Simulation summary

* Sc3CoGa3Si2 in P-62m: r²SCAN mean Bader charge (Sc) 1.50 e, mean Bader charge (Co) -0.94 e, mean Bader charge (Ga) -0.21 e, mean Bader charge (Si) -1.47 e
* NaGdSe2 in R-3m: r2SCAN+rVV10 mean Bader charge (Na) 0.86 e, mean Bader charge (Gd) 1.86 e, mean Bader charge (Se) -1.36 e